Within HSE06, IrB2 (Pmmn) is found to have a volume of the unit cell (6 atoms) of 56.34 Å³ and a volume per atom of 9.390 Å³.
Within r²SCAN, RhSi (#62) is found to have a volume of the unit cell of 109.2 Å³, a number of atoms in the cell of 8 and a volume per atom of 13.65 Å³.
Within PBEsol, Ni₅Cu (#187) is found to have a volume of the unit cell of 63.28 Å³ and a number of atoms in the cell of 6.
Within r²SCAN+rVV10, TiNiGa (#189) is found to have a volume of the unit cell (Z = 3) of 121.2 Å³ and a volume per atom of 13.47 Å³.
Within r²SCAN, CSi₅ (#12) is found to have a volume of the unit cell (Z = 4) of 396.9 Å³ and a volume per atom of 16.54 Å³.
CuMg₂O₃ (#71) was studied in r²SCAN+U, where its volume of the unit cell (12 atoms) equals 112.1 Å³ and its volume per atom equals 9.340 Å³.
La₃NbO₇ (#63) was studied in MACE-MPA-0 (machine-learned potential), where its volume of the unit cell equals 670.0 Å³, its number of atoms in the cell equals 44 and its volume per atom equals 15.23 Å³.
Within r²SCAN+D4, CrTe3 (P-1) is found to have a volume of the unit cell of 464.0 Å³, a number of formula units Z of 4 and a volume per atom of 29.00 Å³.
InSbTe₂ (#166) was studied in r²SCAN+rVV10, where its volume of the unit cell (hexagonal axes, 12 atoms) equals 376.0 Å³.
Within MACE-MPA-0 (machine-learned potential), TaSbS5 (I4mm) is found to have a volume of the unit cell of 496.5 Å³ and a number of formula units Z of 2.
Within EAM (force field), W₃Au (#225) is found to have a volume of the unit cell (16 atoms) of 271.6 Å³.
Cu₅Fe (#65) was studied in PBEsol, where its volume of the unit cell (12 atoms) equals 136.7 Å³ and its volume per atom equals 11.39 Å³.
NiAl (#198) was studied in OFR2, where its volume of the unit cell (8 atoms) equals 95.48 Å³.
BaAu₂SiSe₄ (#23) was studied in HSE06, where its volume of the unit cell (Z = 2) equals 450.4 Å³ and its volume per atom equals 28.15 Å³.
Cs₂K₂Mg₄Bi₃Sb (#107) was studied in PBEsol, where its volume of the unit cell equals 846.6 Å³ and its number of formula units Z equals 2.
Within r²SCAN, Mg₃RhPt₂In₃ (#189) is found to have a volume of the unit cell of 167.4 Å³ and a number of atoms in the cell of 9.